DFT results

compound & case & method & quadrupole splitting (Au) [mm/s] \\
\hline
L21 InAu$_{2}$Ho & Au-197 Mossbauer data & r²SCAN & 0.00 \\